r2SCAN+rVV10 gives PbRbCsI6 (space group F-43m) a unit cell volume (36 atoms) of 1579 Å³ and a volume per atom of 43.86 Å³. r2SCAN+rVV10 gives PuYRbBr6 (space group P-31c) a volume of the conventional unit cell of 688.0 Å³ and a number of formula units Z of 2.